{"compound": "ScRhPt2", "space_group": "No. 123", "system": "uniaxially strained by -2% along [100]", "method": "GGA-PBEsol", "lowest zone-center optical phonon frequency (negative if imaginary) [1/cm]": 121.7}
{"compound": "Ta3Pd2", "space_group": "No. 139", "system": "-1% (001) biaxial strain", "method": "SevenNet-0 (machine-learned potential)", "lowest zone-center optical phonon frequency (negative if imaginary) [1/cm]": 75.71}